Simulation summary

r2SCAN+rVV10 predicts that LiSrBi [Pnma] has a vibrational entropy (50 K) of 20.4 J/(mol K), a vibrational entropy (100 K) of 49.8 J/(mol K), a vibrational entropy (200 K) of 90.9 J/(mol K), a vibrational entropy (298 K) of 118.2 J/(mol K), a vibrational entropy (600 K) of 168.9 J/(mol K) and a vibrational entropy (1000 K) of 206.7 J/(mol K).

PBEsol+DMFT predicts that a (001) surface slab of NiAu (~14 Å thick, outermost Au replaced by Pd) has an electronic heat capacity coefficient γ of 35.42 mJ/(mol K²).

PBEsol+DMFT predicts that the (100) surface of Fe2P [Pnma] (11.0 Å film) has an electronic heat capacity coefficient γ of 39.57 mJ/(mol K²).

r2SCAN+rVV10 predicts that EuAl$_{2}$Se$_{4}$ [Cccm] has a vibrational entropy (50 K) of 35.0 J/(mol K), a vibrational entropy (100 K) of 93.8 J/(mol K), a vibrational entropy (200 K) of 182.7 J/(mol K), a vibrational entropy (298 K) of 244.3 J/(mol K), a vibrational entropy (600 K) of 360.5 J/(mol K) and a vibrational entropy (1000 K) of 448.7 J/(mol K).

r²SCAN predicts that La$_{2}$PtAu$_{3}$Sn$_{4}$ [P$\bar{4}$m2] has an energy above hull of 49 meV/atom, a cohesive energy of 4.41 eV/atom, a states at Fermi level of 0.46 per eV per atom, an unenhanced Sommerfeld coefficient of 10.8 mJ/(mol K²), a density of 10.59 g/cm³ and a formation energy with spin-orbit coupling of -0.727 eV/atom.

r²SCAN gives LuRhAl [Pnma] an energy above hull of 0.0 meV/atom, a cohesive energy of 5.44 eV/atom, a states at Fermi level of 0.49 per eV per atom, an unenhanced Sommerfeld coefficient of 3.51 mJ/(mol K²) and a density of 9.29 g/cm³.

PBEsol+DMFT gives VPt$_{3}$Zn$_{2}$ [P4/mmm] (under biaxial strain of +1.6% in the (001) plane) an electronic heat capacity coefficient γ of 10.176 mJ/(mol K²).

r²SCAN gives Mg$_{6}$Ni$_{16}$Si$_{7}$ [Fm$\bar{3}$m] a vibrational entropy (50 K) of 26 J/(mol K), a vibrational entropy (100 K) of 162 J/(mol K), a vibrational entropy (200 K) of 473 J/(mol K), a vibrational entropy (298 K) of 716 J/(mol K), a vibrational entropy (600 K) of 1189 J/(mol K) and a vibrational entropy (1000 K) of 1552 J/(mol K).

r2SCAN+rVV10 predicts that Sr8P5 [C2/m] has an energy above hull of 117 meV/atom, a cohesive energy of 3.68 eV/atom, a states at Fermi level of 0.15 per eV per atom, an unenhanced Sommerfeld coefficient of 4.5 mJ/(mol K²) and a density of 2.92 g/cm³.

r2SCAN, quasi-harmonic to first order, at constant pressure, with the electrons' part, if any predicts that GaSbO$_{4}$ [Cmmm] has a heat capacity at constant pressure at 300 K by r2SCAN of 108.6 J/(mol K).

r²SCAN predicts that Sc8P4S3 [C2/m] has an energy above hull of 20 meV/atom, a cohesive energy of 5.43 eV/atom, a states at Fermi level of 0.43 per eV per atom, an unenhanced Sommerfeld coefficient of 15.3 mJ/(mol K²) and a density of 3.35 g/cm³.

r²SCAN predicts that RuSbP [P21/c] has an energy above hull of 102 meV/atom, a cohesive energy of 4.46 eV/atom, a states at Fermi level of 0.52 per eV per atom, an unenhanced Sommerfeld coefficient of 3.66 mJ/(mol K²), a density of 7.53 g/cm³ and a formation energy with spin-orbit coupling of -0.385 eV/atom.